Formula & Space group & Functional & Remark & Result \\
\hline
GdHg15Be4AsSe19 & P1 & r²SCAN+rVV10 & - & volume of the unit cell (40 atoms) 1028 Å³; volume per atom 25.71 Å³ \\
MgCuPdAu & Pmmm & DFT (LDA) & - & cell volume 57.06 Å³; number of atoms in the cell 4 \\
ZnTe & Pnma & DFT (PBEsol) & doubtful: the cell may not be fully relaxed & conventional cell volume 257.5 Å³; number of formula units Z 4 \\
ScSbO$_{4}$ & P$\bar{4}$2$_{1}$m & DFT (r2SCAN) & - & unit-cell volume (12 atoms) 141.6 Å³ \\
LaMg$_{2}$Bi$_{2}$ & P$\bar{3}$m1 & r²SCAN+rVV10 & - & volume of the unit cell 152.3 Å³; number of atoms in the cell 5 \\
LiSc$_{2}$CSn & P4/mmm & DFT (PBEsol) & - & unit cell volume (5 atoms) 85.10 Å³ \\
AlGa$_{3}$Bi$_{4}$S$_{8}$ & P$\bar{1}$ & MACE-MPA-0 (machine-learned potential) & - & unit cell volume 369.3 Å³; number of formula units Z 1; volume per atom 23.08 Å³ \\
TiSnS$_{2}$Te$_{2}$ & P3m1 & r²SCAN+D3(BJ)+SOC & - & unit cell volume (Z = 1) 154.5 Å³ \\
inverse perovskite Sc$_{3}$AlC & - & rSCAN & - & unit cell volume (Z = 1) 91.30 Å³; volume per atom 18.26 Å³ \\
Tl$_{2}$AsBi & I$\bar{4}$2d & DFT (r2SCAN) & - & unit cell volume (Z = 4) 570.0 Å³ \\
Hg$_{3}$SnSe$_{3}$Te & Amm2 & DFT (PBEsol) & - & unit-cell volume (Z = 2) 393.9 Å³ \\
hexagonal GeSb$_{2}$Te$_{4}$ & R$\bar{3}$m & DFT (LDA) & - & conventional cell volume (hexagonal axes, Z = 3) 625.2 Å³ \\
Cu2NiAl & Fm-3m & SevenNet-l3i5 (machine-learned potential) & - & unit cell volume 192.2 Å³; number of formula units Z 4 \\
MoBr$_{3}$ & Pmmn & DFT (r2SCAN) & - & conventional cell volume 502.2 Å³; number of atoms in the cell 16; volume per atom 31.39 Å³ \\
Cu$_{2}$Ga$_{2}$TaSe$_{5}$ & P$\bar{3}$m1 & r²SCAN+rVV10 & - & cell volume (Z = 2) 417.8 Å³ \\
Au$_{2}$In & P6$_{3}$/mmc & MACE-MPA-0 (machine-learned potential) & - & volume of the conventional unit cell 118.9 Å³; number of formula units Z 2 \\
La$_{3}$Te$_{4}$ & I$\bar{4}$3d & MACE-MPA-0 (machine-learned potential) & - & unit-cell volume (28 atoms) 912.8 Å³; volume per atom 32.60 Å³ \\
YbBr$_{2}$ & Pnnm & hybrid DFT (HSE06) & - & conventional cell volume 195.7 Å³; number of formula units Z 2 \\
SrBi$_{7}$V$_{8}$O$_{32}$ & P1 & DFT (r2SCAN) & - & volume of the unit cell 1284 Å³; number of atoms in the cell 96 \\
Hf$_{7}$V & P$\bar{6}$m2 & DFT (PBEsol) & doubtful & unit-cell volume (8 atoms) 164.6 Å³; volume per atom 20.58 Å³ \\
LaPd4Al8 & I4/mmm & DFT (r2SCAN) & - & unit cell volume 429.0 Å³; number of atoms in the cell 26 \\
Ca8CuNi3 & Pm & PET-OMat-S (machine-learned potential) & - & unit cell volume (Z = 1) 346.8 Å³ \\
Fe$_{5}$B$_{2}$P & I4/mcm & DFT (PBE) & - & cell volume V 305.6 Å³; number of atoms in the cell 32 \\
rock-salt CsCl & Fm-3m & DFT (PBEsol) & - & volume of the unit cell (Z = 4) 328.4 Å³ \\